KB5O6(OH)4·2H2O (Aea2) | r2SCAN+rVV10 shifted to the HSE06 gap | refractive index at long wavelengths: 1.46 | electronic permittivity: 2.15 | refractive index at 589 nm: 1.47 | birefringence at long wavelengths: 0.049 | birefringence at 589 nm: 0.050 | Abbe number: 87 [experiment: refractive index 1.436 (santite, at 589 nm, single value given for orthorhombic crystal)]
orthorhombic Ba3Sr5Mo8O24 (P222) | r2SCAN+U shifted to the HSE06 gap | refractive index at long wavelengths: 2.72 | electronic permittivity: 7.38 | birefringence at long wavelengths: 0.823 | birefringence at 589 nm: 1.353 | onset of direct absorption at 1 per μm: 1.59 eV | calculated onset above band gap: 0.54 eV